Calculations on Na₄Ag₂SbAs (#38) with GGA-PBE yield a unit-cell volume of 402.8 Å³, a number of atoms in the cell of 16 and a volume per atom of 25.18 Å³.
Calculations on ZnInPTe (Pmn21) with r²SCAN+rVV10 yield a unit-cell volume of 213.7 Å³ and a number of atoms in the cell of 8.
With MACE-MPA-0 (machine-learned potential), we obtain for Ca₂RuAlO₆ (#225) (remark: not the ground state) a unit-cell volume of 449.8 Å³, a number of atoms in the cell of 40 and a volume per atom of 11.25 Å³.
With PBE+U, we obtain for Tl4V2O7 (P-3m1) a unit-cell volume (Z = 1) of 255.2 Å³ and a volume per atom of 19.63 Å³.
Calculations on LiSr₂AgP₂ (#187) with BEEF-vdW yield a unit-cell volume (6 atoms) of 140.0 Å³.
Calculations on Mg3P2 (Pn-3m) with GGA-PBEsol yield a unit-cell volume of 214.0 Å³ and a number of formula units Z of 2.
With HISS, we obtain for CoNi4Cu3 (Cmmm) (remark: doubtful) a unit-cell volume (16 atoms) of 194.6 Å³.
Calculations on Ce₂ThO₅ (#166) with r2SCAN meta-GGA yield a unit-cell volume (hexagonal axes) of 368.4 Å³, a number of atoms in the cell of 24 and a volume per atom of 15.35 Å³.
Calculations on K₂TiWN₄ (#82) with r2SCAN meta-GGA yield a unit-cell volume of 277.8 Å³ and a number of formula units Z of 2.
Calculations on Ac2MgRuO6 (Fm-3m) with r2SCAN meta-GGA yield a unit-cell volume (40 atoms) of 507.6 Å³ and a volume per atom of 12.69 Å³.
Calculations on Fe₂NiSi (#123) with r2SCAN meta-GGA yield a unit-cell volume (4 atoms) of 44.85 Å³ and a volume per atom of 11.21 Å³.
With PET-OMat-S (machine-learned potential), we obtain for orthorhombic platinum silicide a unit-cell volume of 122.5 Å³ and a number of formula units Z of 4.